Computed values

r²SCAN+U shifted to the HSE06 gap predicts that Co2PaO4 (cobalt protactinium oxide) (No. 74) has a theoretical onset above band gap of 0.10 eV, an onset of direct absorption at 10 per μm of 1.83 eV, a direct absorption at 589 nm of 29 per μm and an efficiency of an ideal solar cell 0.5 μm thick by direct absorption of 29.0 %.
r²SCAN+D3(BJ) predicts that Hf2S4Se2Sn (No. 8) has a lowest optical phonon at the zone centre (negative if imaginary) of 51.60 cm⁻¹.
HSE06 with spin–orbit coupling predicts that holes in cotunnite-type barium hydride has a highest power factor over relaxation time (300 K) of 8.7 ×10¹⁰ W/(m K² s), a highest power factor over relaxation time (600 K) of 19 ×10¹⁰ W/(m K² s) and a highest power factor over relaxation time (900 K) of 28 ×10¹⁰ W/(m K² s).
HSE06 with spin–orbit coupling gives n-type conduction in B2O6SrTi (No. 148) a highest power factor over relaxation time (300 K) of 9.5 ×10¹⁰ W/(m K² s), a highest power factor over relaxation time (600 K) of 20 ×10¹⁰ W/(m K² s) and a highest power factor over relaxation time (900 K) of 22 ×10¹⁰ W/(m K² s).
PBEsol predicts that HfNiGe2 (P4/nmm) has a volume of 15 Å³ per atom.
LDA predicts that substitutional hafnium on the aluminum site in CsCl-type cobalt aluminide (doped with 12.5% hafnium) (remark: doubtful) has a net spin moment of the cell of 0.000 μB.
r2SCAN predicts that Ca2MnPd7P3 (calcium manganese palladium phosphide) (No. 119) has a net moment of 0.0 μB per atom.
HSE06 gives Zr3AlN (zirconium aluminum nitride) (No. 63) (+0.8% biaxial strain parallel to (010)) a volume of 17 Å³ per atom.
r²SCAN+rVV10 predicts that Sb3SeY4 (No. 65) has a states at the Fermi level per eV per atom of its element (Y 4d) of 0.38, a states at the Fermi level per eV per atom of its element (Sb 5s) of 0.002, a states at the Fermi level per eV per atom of its element (Sb 5p) of 0.071 and a states at the Fermi level per eV per atom of its element (Se 4p) of 0.045.
HSE06+D3(BJ) predicts that MoNbS4 (molybdenum niobium sulfide) (No. 38) (remark: doubtful: it includes the strain energy of another functional's geometry) has an energy relative to the Pmmn order of 6.833 meV/atom.
r2SCAN predicts that cesium trifluoromethoxide (No. 14) has a vibrational free energy (50 K) of 74 meV/atom, a vibrational free energy (100 K) of 68 meV/atom, a vibrational free energy (200 K) of 48 meV/atom, a vibrational free energy (298 K) of 20 meV/atom, a vibrational free energy (600 K) of -99 meV/atom and a vibrational free energy (1000 K) of -310 meV/atom.
PBEsol gives Ga5AlN6 (gallium aluminum nitride) (No. 156) a lowest optical phonon at the zone centre (negative if imaginary) of 75.91 cm⁻¹, a mean electronic relative permittivity of 5.721, a long-wavelength refractive index (mean over directions) of 2.392 and a birefringence (extraordinary less ordinary index) of -0.007.
r2SCAN predicts that Ca3N2 (C2/m) has a lowest optical phonon at the zone centre (negative if imaginary) of 80.76 cm⁻¹.
r²SCAN+rVV10 predicts that As4Ga4SZn (No. 160) has a bulk modulus of 75 GPa.
r2SCAN gives the Mg-Ag-Zn-Ga compound Mg4Ag2ZnGa2 (No. 2) a colour CIELAB (L*) of 90, a colour CIELAB (a*) of -1, a colour CIELAB (b*) of -1 and a colour CIELAB (C*) of 2.
r2SCAN predicts that the Mg-Cu-Au compound Mg2CuAu9 (No. 123) has a bulk modulus of 135 GPa.